Computed values

K2HfTeO6 (Fm-3m)
functional: DFT-PBEsol
effective mass of electrons: 0.43 m₀

Sr3WO6 (C2/m), -1% biaxial strain in the (010) plane
functional: MVS
effective mass of electrons: 0.99 m₀

SrP2O6 (C2/c)
functional: DFT-r2SCAN
effective mass of electrons: 0.52 m₀

K<sub>2</sub>As<sub>3</sub> (Fmmm)
functional: r²SCAN+rVV10
effective mass of electrons: 1.10 m₀

B<sub>4</sub>P<sub>2</sub>AsSb (P-4m2)
functional: DFT-r2SCAN
effective mass of electrons: 0.30 m₀

K<sub>2</sub>TcBr<sub>4</sub>Cl<sub>2</sub> (C2/m)
functional: r²SCAN+rVV10
effective mass of electrons: 3.00 m₀

Cs<sub>2</sub>YBiS<sub>4</sub> (P2/m)
functional: DFT-PBEsol
effective mass of electrons: 0.37 m₀

BeZnIBr3 (P1)
functional: rVV10
effective mass of electrons: 0.38 m₀